According to CHGNet 0.3.0 (machine-learned potential), ScMnAsO [P4/nmm] (remark: without LO-TO splitting) has a highest zone-center phonon frequency of 472 cm-1. At the DFT (r2SCAN) level, the (001) tetragonal Ni1 P1 Ta4 surface [P4/mcc, #124] (NiP-terminated, with 4 Ta beneath) shows a work function of 4.42 eV. According to r²SCAN+rVV10, triclinic C28H32B2N8O2S4U [P-1, #2] has a computed band gap of 1.53 eV. According to r²SCAN+rVV10, triclinic C18H22N2O10 [P-1, #2] has an electrons per atom (filled shells, C 2p) of 2.6, a band centre from the valence band top (filled shells, C 2p) of -5.08 eV, an electrons per atom (filled shells, H 1s) of 0.5, a band centre from the valence band top (filled shells, H 1s) of -6.80 eV, an electrons per atom (filled shells, O 2p) of 4.7 and a band centre from the valence band top (filled shells, O 2p) of -4.30 eV. According to DFT (r2SCAN), monoclinic ordered Sn0.5Ge0.5 [C2/m, #12] ((001) in-plane biaxial strain of -0.8%) has a lattice constant a of 14.19 Å, a lattice constant b of 4.299 Å, a lattice constant c of 7.550 Å, a density of 5.593 g/cm³, a mean distance to the nearest neighbour of 2.554 Å and a shortest distance from Sn to its first shell of neighbours of 2.643 Å. At the r²SCAN+D3(BJ) level, a sheet of rhombohedral H1 Nb1 S2 [R3m, #160] (1-layer) shows a cleavage energy of 0.42 J/m2. According to DFT (r2SCAN), tetragonal B2 Co2 Sr1 [I4/mmm, #139] has an elastic constant (C11) of 286 GPa, an elastic constant (C12) of 66.1 GPa, an elastic constant (C13) of 42.8 GPa, an elastic constant (C33) of 160 GPa, an elastic constant (C44) of 46.9 GPa and an elastic constant (C66) of 123 GPa. At the DD-RSH-CAM level, the H_i defect in orthorhombic P1 S1 Y1 [Pnma, #62] shows a transition level above valence band (+1/0) of 0.85 eV and a transition level below conduction band (+1/0) of 0.01 eV. At the DFT (r2SCAN) level, HfGeTe [P4/nmm] shows a states at the Fermi level per eV per atom of its element (Hf 5d) of 0.36, a states at the Fermi level per eV per atom of its element (Ge 4s) of 0.021, a states at the Fermi level per eV per atom of its element (Ge 4p) of 0.13, a states at the Fermi level per eV per atom of its element (Te 5s) of 0.007 and a states at the Fermi level per eV per atom of its element (Te 5p) of 0.070. According to DFT (r2SCAN), Hf2IrPt [Cmcm] has a colour CIELAB (L*) of 76, a colour CIELAB (a*) of -1, a colour CIELAB (b*) of 8 and a colour CIELAB (C*) of 8. According to r²SCAN+rVV10, cubic C12 O12 Ru4 S4 [I-43m, #217] has a computed smallest direct gap of 2.814 eV. At the DD-RSH-CAM level, In on Zn's site in Zn3In2Se6 [R3] shows a transition level above valence band (+1/0) of 2.29 eV and a transition level below conduction band (+1/0) of 0.02 eV.